DFT results

DFT-PBE gives CsReF₆ in R3̄m a volume of the conventional unit cell (hexagonal axes, Z = 3) of 490.1 Å³.

DFT-r2SCAN predicts that RuCuZn₄ in Amm2 has a unit cell volume of 159.0 Å³ and a number of formula units Z of 2.

DFT-r2SCAN gives Y₂MnIr₃ in P6₃/mmc a volume of the unit cell of 213.5 Å³ and a number of atoms in the cell of 12.

PET-OMat-S (machine-learned potential) gives HgCd4S5 in R3m a cell volume (hexagonal axes, 30 atoms) of 789.6 Å³.

DFT (LDA) predicts that rock-salt NaF in Fm-3m has a cell volume V (8 atoms) of 91.27 Å³.

DFT-PBE gives half-Heusler HfPtSn a unit-cell volume (12 atoms) of 260.5 Å³ and a volume per atom of 21.71 Å³.

DFT-HSE06 gives Ga₆PSb₂As₃ in P1 a volume of the unit cell (12 atoms) of 292.0 Å³.

DFT-r2SCAN predicts that Sn5Se4 in I4/m has a unit cell volume (Z = 2) of 544.8 Å³.

PET-OMat-S (machine-learned potential) gives LaY₃Al₈ in C2/m a cell volume of 1004 Å³ and a number of atoms in the cell of 48.

r²SCAN+U predicts that MgMn2(PO4)2 in P21/c has a volume of the unit cell (Z = 2) of 309.9 Å³.

BEEF-vdW predicts that RbLiBr₂ in R3̄m has a unit cell volume (hexagonal axes) of 375.7 Å³ and a number of formula units Z of 3.

DFT-PBE predicts that NaMnFeH₇ in R3m has a volume of the conventional unit cell (hexagonal axes, 30 atoms) of 298.5 Å³.

PET-MAD-S 1.6 (machine-learned potential) predicts that Cd4Se3Te in P3m1 has a conventional cell volume of 243.0 Å³ and a number of formula units Z of 1.

PET-MAD-S 1.6+D3(BJ) (machine-learned potential) predicts that Cs₂HgS₂ in Pbam has a cell volume (Z = 2) of 364.1 Å³.

r²SCAN+SOC predicts that GaInPSb in I212121 has a volume of the conventional unit cell of 433.3 Å³ and a number of formula units Z of 4.

SevenNet-l3i5 (machine-learned potential) gives Mn₂Pd₃Ni₃ in Pmmm a conventional cell volume of 104.6 Å³ and a number of atoms in the cell of 8.